compound; symmetry; theory; plasma energy [eV]; r.m.s. Fermi speed [×10⁵ m/s]; electrical resistivity times electron MFP [×10⁻¹⁶ Ω m²]; lowest plasma frequency ωp [eV]; maximum plasma energy ħω_p [eV]; figure of merit ρλ along the optimal transport axis [×10⁻¹⁶ Ω m²]
Ba3Rh3Sn; #63; DFT-r2SCAN; 2.52; 3.25; 27.9; 1.06; 3.77; 13.2